Simulation summary

r²SCAN predicts that Cu₃In (#194) has an energy above the ground-state hull of 21 meV per atom, a cohesive energy per atom of 3.53 eV per atom, a DOS at E_F of 0.32 per eV per atom, a band-structure Sommerfeld coefficient γ_band of 3.00 mJ/(mol K²) and a density of 9.16 g cm⁻³.

r²SCAN predicts that Ti₄FeN₂ (#63) has an energy above the ground-state hull of 58 meV per atom, a cohesive energy per atom of 5.92 eV per atom, a DOS at E_F of 0.45 per eV per atom, a band-structure Sommerfeld coefficient γ_band of 7.35 mJ/(mol K²) and a density of 5.60 g cm⁻³.

r²SCAN predicts that MgCo₂P (#62) has an energy above the ground-state hull of 138 meV per atom, a cohesive energy per atom of 3.97 eV per atom, a DOS at E_F of 0.34 per eV per atom, a band-structure Sommerfeld coefficient γ_band of 3.20 mJ/(mol K²) and a density of 5.76 g cm⁻³.

r²SCAN gives ZrTi3Pd12 (P4/mmm) an energy above the ground-state hull of 14 meV per atom, a cohesive energy per atom of 5.00 eV per atom, a DOS at E_F of 0.30 per eV per atom, a band-structure Sommerfeld coefficient γ_band of 11.4 mJ/(mol K²) and a density of 10.42 g cm⁻³.

r²SCAN gives YIr₂GeSi (#129) an energy above the ground-state hull of 0.0 meV per atom, a cohesive energy per atom of 6.39 eV per atom, a DOS at E_F of 0.40 per eV per atom, a band-structure Sommerfeld coefficient γ_band of 4.75 mJ/(mol K²), a density of 11.16 g cm⁻³ and a heat of formation with spin-orbit effects included of -0.998 eV per atom.

r²SCAN predicts that SrPd₄Ag₈ (#139) has an energy above the ground-state hull of 20 meV per atom, a cohesive energy per atom of 3.35 eV per atom, a DOS at E_F of 0.28 per eV per atom, a band-structure Sommerfeld coefficient γ_band of 8.5 mJ/(mol K²) and a density of 9.59 g cm⁻³.

r²SCAN predicts that CaIrZn₃ (#63) has an energy above the ground-state hull of 100 meV per atom, a cohesive energy per atom of 3.03 eV per atom, a DOS at E_F of 0.51 per eV per atom, a band-structure Sommerfeld coefficient γ_band of 6.00 mJ/(mol K²), a density of 7.91 g cm⁻³ and a heat of formation with spin-orbit effects included of -0.302 eV per atom.

r²SCAN predicts that La₂Ir₃Al₉ (#63) has an energy above the ground-state hull of 0.0 meV per atom, a cohesive energy per atom of 5.28 eV per atom, a DOS at E_F of 0.36 per eV per atom, a band-structure Sommerfeld coefficient γ_band of 11.8 mJ/(mol K²), a density of 7.46 g cm⁻³ and a heat of formation with spin-orbit effects included of -0.883 eV per atom.

r²SCAN predicts that CeFe₂SiC (#63) has an energy above the ground-state hull of 0.0 meV per atom, a cohesive energy per atom of 5.50 eV per atom, a DOS at E_F of 0.18 per eV per atom, a band-structure Sommerfeld coefficient γ_band of 2.15 mJ/(mol K²) and a density of 6.81 g cm⁻³.

r²SCAN gives Sc₆SnGe₂Se₃ (#12) an energy above the ground-state hull of 45 meV per atom, a cohesive energy per atom of 4.91 eV per atom, a DOS at E_F of 0.20 per eV per atom, a band-structure Sommerfeld coefficient γ_band of 5.8 mJ/(mol K²), a density of 4.93 g cm⁻³ and a heat of formation with spin-orbit effects included of -1.348 eV per atom.

r²SCAN gives Mg₁₄GaBi (#38) an energy above the ground-state hull of 67 meV per atom, a cohesive energy per atom of 1.83 eV per atom, a DOS at E_F of 0.34 per eV per atom, a band-structure Sommerfeld coefficient γ_band of 12.8 mJ/(mol K²), a density of 2.84 g cm⁻³ and a heat of formation with spin-orbit effects included of -0.009 eV per atom.

r2SCAN+rVV10 gives Ag3SiTe4 (I-42m) an energy above the ground-state hull of 30 meV per atom, a cohesive energy per atom of 3.09 eV per atom, a DOS at E_F of 0.74 per eV per atom, a band-structure Sommerfeld coefficient γ_band of 13.92 mJ/(mol K²), a density of 5.97 g cm⁻³ and a heat of formation with spin-orbit effects included of -0.046 eV per atom.